DFT results

Calculations on Te<sub>C</sub> in 4H-SiC [P6<sub>3</sub>mc] (at (0, 0, 0.19) on Wyckoff site 2a, growth optimized to form this defect) with r2SCAN with HSE06 band edges yield a formation energy at the VBM for charge state +2 of 3.37 eV.
Calculations on trigonal In<sub>2</sub>NP [P3m1] (at a pressure of 1.5 GPa) with PBEsol yield a min. optical phonon freq. at Γ (imag. as negative) of 29.14 cm^-1.
With r²SCAN, we obtain for MgZn2F6 [P42/mnm] a dimensionless Fröhlich coupling strength for electrons of 3.29, an E<sub>b</sub> (electron polaron) of 192 meV, an electron-polaron mass m<sub>pol</sub> of 1.0 m0, a Fröhlich electron-phonon coupling parameter for holes of 9.41 and an average LO phonon energy of 56 meV.
Calculations on the (021) face of orthorhombic PF<sub>3</sub> [Pnma] with r2SCAN+rVV10 yield a surface formation energy of 0.1 J m⁻².
Calculations on sodium magnesium fluoride (001) [Pnma] with a lanthanum tantalate (001) [P2<sub>1</sub>/c] overlayer with r2SCAN+rVV10 with HSE06 band edges yield a ΔE<sub>v</sub> (LaTaO<sub>4</sub> relative to NaMgF<sub>3</sub>) of 3.22 eV and a ΔE<sub>c</sub> (LaTaO<sub>4</sub> relative to NaMgF<sub>3</sub>) of -1.39 eV.
With r²SCAN, we obtain for Mg2PtCu [P4/mmm] an average Bader charge of Mg of 1.60 e, an average Bader charge of Pt of -2.15 e and an average Bader charge of Cu of -1.04 e.
Calculations on orthorhombic HfTi<sub>2</sub>N<sub>4</sub> [Cmcm] with HSE06 + SOC yield a thermopower S (undoped, T = 300 K) of -10 μV K⁻¹, a thermopower S (undoped, T = 600 K) of -12 μV K⁻¹ and a thermopower S (undoped, T = 900 K) of -12 μV K⁻¹.
With r²SCAN, we obtain for monoclinic Cu<sub>2</sub>Au<sub>3</sub>Sn [C2/m] (remark: doubtful: it relaxed to a cell whose proportions differ from the given one's by over 8%) a density of electronic states g(E) within roughly 0.4 eV on either side of the Fermi level of 0.292 states/eV per atom, a highest zone-center phonon frequency of the computed cell of 157.6 cm^-1 and a mixing enthalpy with respect to C2/m Cu<sub>5</sub>Sn and C2/m Au<sub>5</sub>Sn of -15.54 meV atom⁻¹.
Calculations on Pb4Zr3TiO12 [I4mm] with r²SCAN yield a powder d<sub>eff</sub> of 8.45 pm/V, a maximum second-order NLO coefficient d for co-polarized fundamental and SH waves of 9.98 pm/V and a nonlinear optical Miller delta δ<sub>M</sub> of 0.083 pm/V.
With r²SCAN, we obtain for rhombohedral Zn<sub>2</sub>AlCr<sub>3</sub>Se<sub>8</sub> [R-3m] an energy separation to the next valence band of the same spin of 0.00 eV.
With r2SCAN with HSE06 band edges, we obtain for the palladium monosilicide/gallium nitride (0001) interface (remark: this method failed its lab check) an n-type Schottky barrier height of 1.02 eV and a p-type Schottky barrier height of 2.14 eV.
With r2SCAN+U, we obtain for triclinic K<sub>2</sub>NiNp<sub>3</sub>O<sub>12</sub> [P-1] a magnetic moment of 0.2 Bohr magnetons per atom.
Calculations on cubic NbMnCoRu [F-43m] with r²SCAN yield a Drude plasma frequency of 2.66 eV, a Fermi velocity v<sub>F</sub> (rms) of 3.77 ×10⁵ m/s, a product of electrical resistivity ρ and carrier mean free path λ of 30.0 ×10⁻¹⁶ Ω m² and a current spin polarisation P of 48 %.
Calculations on CoAl7 [P2/m] with r²SCAN yield a mass density of 3.497 g/cm³, a mean NN distance of 2.639 angstrom, a cell length a of 4.719 angstrom, a b-axis lattice constant of 2.825 angstrom, a length of lattice vector c of 8.962 angstrom and a conventional unit cell angle β of 99.98 °.
With r²SCAN, we obtain for monoclinic Cu<sub>2</sub>Al<sub>2</sub>Se<sub>3</sub>S [C2] (temp. 300 K) a wavenumber below which vibrational modes carry 50% of the heat current of 32 cm^-1 and a wavenumber below which vibrational modes carry 90% of the heat current of 59 cm^-1.
Calculations on monoclinic CsTlCuCl<sub>4</sub> [P2<sub>1</sub>/m] with r2SCAN+rVV10 yield an energy separation to the next valence band of the same spin of 0.00 eV.
Calculations on orthorhombic BaPd<sub>2</sub>Ga [Pmmn] with PBEsol yield a formation enthalpy of -0.7 eV/atom.
Calculations on triclinic BiPd<sub>2</sub>O<sub>4</sub> [P-1] with HSE06 + SOC yield a thermopower S (undoped, T = 300 K) of 184 μV K⁻¹, a thermopower S (undoped, T = 600 K) of 151 μV K⁻¹ and a thermopower S (undoped, T = 900 K) of 136 μV K⁻¹.
With HSE06, we obtain for orthorhombic Al<sub>5</sub>P<sub>3</sub>O<sub>3</sub> [Pmm2] a compression modulus of 89 GPa.
With r²SCAN, we obtain for MgZr3 [P4/mmm] a Drude plasma frequency of 4.15 eV, a Fermi velocity v<sub>F</sub> (rms) of 3.95 ×10⁵ m/s, a product of electrical resistivity ρ and carrier mean free path λ of 12.0 ×10⁻¹⁶ Ω m², a minimum plasma energy ħω_p of 3.42 eV, a max. plasma freq. of 4.47 eV and a ρλ product along the best axis of 10.3 ×10⁻¹⁶ Ω m².
With r2SCAN+rVV10, we obtain for Fm-3m NbC(100) on P6/mmm Li3N(11-20) a shortest interfacial contact distance of 1.98 angstrom and an interfacial dipole of 1.22 eV.
With r²SCAN, we obtain for tetragonal Hf<sub>2</sub>Ni<sub>2</sub>Bi [P4/mbm] a single-crystal elastic constant C11 of 216 GPa, a single-crystal elastic constant C12 of 91.7 GPa, a single-crystal elastic constant C13 of 112 GPa, a single-crystal elastic constant C33 of 188 GPa, a single-crystal elastic constant C44 of 69.8 GPa and a single-crystal elastic constant C66 of 58.2 GPa.
With r²SCAN, we obtain for tetragonal PtCu<sub>12</sub>Au<sub>3</sub> [P4/mmm] a density of states at the Fermi level with spin-orbit coupling of 0.23 per eV per atom.
Calculations on DyPt3B [P4mm] with r²SCAN yield a mean interband ε″ (800–2500 nm) of 28.
Calculations on rhombohedral La<sub>3</sub>Pd<sub>8</sub>Zn [R3m] with r²SCAN yield an optical absorption per unit volume of a small spherical particle in water between 400 and 700 nm of 14 μm²/μm³ and an optical absorption per unit volume of a small spherical particle in water between 700 and 1350 nm of 4.7 μm²/μm³.
With PBEsol, we obtain for orthorhombic Nb [Fddd] (at a pressure of 6 GPa) a min. optical phonon freq. at Γ (imag. as negative) of 16.92 cm^-1.
With r2SCAN+rVV10, we obtain for triclinic C<sub>12</sub>H<sub>18</sub>Cl<sub>2</sub>N<sub>2</sub>O<sub>2</sub> [P-1] an E above hull of 183 meV atom⁻¹, an atomisation energy per atom of 4.52 eV/atom and a mass density of 1.45 g/cm³.
With HSE06, we obtain for DyCuSn [P63/mmc] a ratio of a-axis electrical conductivity to relaxation time at 300 K without doping of 280 ×10¹⁸ per Ω m s, a ratio of a-axis electrical conductivity to relaxation time at 600 K without doping of 280 ×10¹⁸ per Ω m s, a ratio of a-axis electrical conductivity to relaxation time at 900 K without doping of 280 ×10¹⁸ per Ω m s, an intrinsic c-axis conductivity per unit relaxation time (σ<sub>c</sub>/τ) at T = 300 K of 120 ×10¹⁸ per Ω m s, an intrinsic c-axis conductivity per unit relaxation time (σ<sub>c</sub>/τ) at T = 600 K of 120 ×10¹⁸ per Ω m s and an intrinsic c-axis conductivity per unit relaxation time (σ<sub>c</sub>/τ) at T = 900 K of 120 ×10¹⁸ per Ω m s.
Calculations on Ba2Re2Rh2As3P [C2] (at 4.5 GPa) with BEEF-vdW yield a density of electronic states g(E) within roughly 0.2 eV on either side of the Fermi level of 0.378 states/eV per atom.
Calculations on orthorhombic Fe<sub>14</sub>CoSi [Cmmm] with r²SCAN yield a magnetic moment of 2.4 Bohr magnetons per atom.
With r2SCAN+rVV10, we obtain for monoclinic PdSn<sub>2</sub>Cl<sub>6</sub> [P2<sub>1</sub>/c] an average Bader charge of Pd of 0.70 e, an average Bader charge of Sn of 1.35 e and an average Bader charge of Cl of -0.57 e.
With HSE06 with spin-orbit coupling, we obtain for orthorhombic Rb<sub>4</sub>Sr<sub>3</sub>Bi(CO<sub>3</sub>)<sub>4</sub>SF<sub>3</sub> [Pmm2] an E<sub>g</sub> (HSE06+SOC) of 0.85 eV, a HSE06 spin splitting at the valence band maximum of 170 meV, a HSE06 k-linear spin-splitting coefficient at the VBM of 3.73 eV Å, a Rashba contribution to the spin texture at the valence band edge (HSE06) of 51 %, a proportion of spin along one axis at the top of the valence band (HSE06 functional) of 100 % and a HSE06-calculated overall uniaxial share of spin polarisation at the valence band edge of 100 %.